First-principles data

r²SCAN run on europium indium oxide (Eu3InO6) [Cmc21] finished: net magnetization = 1.43 T
HSE06 run on lanthanum yttrium oxide (LaY3O6) [C2], La self-interstitial finished: charge-state transition level (0/-1) referenced to the VBM = 4.92 eV, charge-state transition level (0/-1) under the CBM = 0.27 eV, charge-state transition level (-1/-2) referenced to the VBM = 4.97 eV, charge-state transition level (-1/-2) under the CBM = 0.22 eV
r²SCAN run on indium sulfide (In2S) [P-3m1] finished: lowest principal value of ρe-ph at room temperature from the r2SCAN functional = 43.82 uOhm cm, resistivity ratio of the least conductive to the most conductive direction at the r2SCAN level = 1.39, electrical resistivity due to phonon scattering at 77 K, calculated with Ziman's formula and the r2SCAN functional = 10.90 uOhm cm, temperature coefficient of resistivity (TCR) due to electron-phonon scattering at room temperature, calculated with r2SCAN = 0.346 % per K, electron transport lifetime τtr at room temperature (Drude model, r2SCAN) = 3.8 fs, ħω_p (r²SCAN) = 4.87 eV
TM run on intermetallic Au5Li [P-62m] finished: density of states within about 0.2 eV of the Fermi energy = 0.283 states/eV per atom
r²SCAN run on Sc6Pt2In [Immm] finished: scandium 3d occupation number per atom = 1.8, barycentre of the filled part of the Sc 3d band referenced to the Fermi energy = -1.61 eV, platinum 5d occupation number per atom = 8.9, barycentre of the filled part of the Pt 5d band referenced to the Fermi energy = -4.10 eV, indium 5s occupation number per atom = 1.3, barycentre of the filled part of the In 5s band referenced to the Fermi energy = -5.94 eV
r2SCAN+rVV10 run on CsGaCl4 [Pnma] finished: average volume of cesium atoms by Bader partitioning = 38.6 Å³, average volume of gallium atoms by Bader partitioning = 10.8 Å³, average volume of chlorine atoms by Bader partitioning = 34.5 Å³
r2SCAN+rVV10 run on amorphous 80.2SnO2–19.8Al2O3 (mol%) (remark: a learned potential made the glass) finished: density = 5.83 g/cm3
r2SCAN+rVV10 run on C3H6N2O2S [P21/c] finished: NN H–N separation = 1.01 Å, NN C–H separation = 1.09 Å, NN C–O separation = 1.22 Å, NN C–S separation = 1.77 Å
r²SCAN run on NaTlSiF6 [P312] finished: electric field gradient (EFG) Vzz at silicon nuclei = 0.092 ×10²¹ V/m², EFG asymmetry parameter η at the Si site = 0.00, electric field gradient (EFG) Vzz at fluorine nuclei = 11.8 ×10²¹ V/m², EFG asymmetry parameter η at the F site = 0.12
r2SCAN+U run on strontium zirconium vanadium oxide (Sr2ZrVO6) [P21/c] finished: zirconium 4d occupation number per atom = 1.9, occupied Zr 4d band center relative to the valence band maximum = -4.35 eV, vanadium 3d occupation number per atom = 2.9, occupied V 3d band center relative to the valence band maximum = -3.67 eV, oxygen 2p occupation number per atom = 5.1, occupied O 2p band center relative to the valence band maximum = -3.38 eV
r²SCAN run on intermetallic NbCrFe [Imma] finished: elastic constant C11 = 295 GPa, elastic constant C12 = 131 GPa, elastic constant C13 = 148 GPa, elastic constant C22 = 304 GPa, elastic constant C23 = 129 GPa, elastic constant C33 = 288 GPa
r²SCAN run on Na6ZnS4 [P63mc] finished: averaged Na self-IFC = 39 N/m, averaged Zn self-IFC = 108 N/m, averaged S self-IFC = 86 N/m